Within PBE0, a Si vacancy in zircon (ZrSiO4) (remark: the host may rearrange around v_Si(-1); v_Si can rearrange into a lower defect) is found to have a metastable ε(-/2-) − E_v of 3.66 eV. Zn vacancy in InGaZnO4 (P2/m) (an ordered alloy) was studied in PBE0, where its metastable ε(0/-) − E_v equals 1.60 eV and its metastable ε(-/2-) − E_v equals 1.49 eV.